| crystal | space group | theory | remark | total magnetic moment [μB per formula unit] |
|---|---|---|---|---|
| BiRh₂Te₃ | P2₁ | r2SCAN | - | 0.00 |
| Fe3GaC | Pm-3m | PBE | other calculations of this phase find no net moment | 3.15 |
| LiGdCuBr₅ | I-4 | r²SCAN+rVV10 | - | 0.00 |
| YTiCl₆ | Fm-3m | r2SCAN | another spin order may be lower | 1.00 |
| CrSn₄C₅ | P3m1 | r2SCAN | another spin order may be lower | 2.00 |
| MnAs2 | I4/mcm | r2SCAN | - | 0.00 |
| ScRu₄Si₃ | R-3m | r2SCAN | - | 0.00 |
| Ru₅Co₃ | Im-3m | HISS | doubtful; another spin order may be lower | 17.29 |
| Li₆InSn₈Br₂₄ | C2 | HSEsol | - | 0.00 |
| ZnInSbSe | R3m | r²SCAN+rVV10 | - | 0.00 |
| FePt₂Ni₄ | R-3m | LDA | another spin order may be lower | 5.82 |
| olivine-type Lu₂ZnS₄ | - | HSE06 | - | 0.00 |
| Fe₂WTe₄ | I-42m | r2SCAN | - | 0.00 |
| BaIrAl₄Si₂ | P4/mmm | PBE | - | 0.00 |
| VPO5 | C2/c | r2SCAN | - | 0.00 |
| Mg₅B₂ | P-6m2 | r2SCAN | - | 0.00 |